We ran HSE06 hybrid DFT on Cl on the O site (ClO) in rhombohedral AlBiO3 (remark: further charges may be stable) and found that its transition level ε(0/+) measured from the VBM is 4.14 eV and its transition level ε(0/+) measured down from the CBM is 0.00 eV.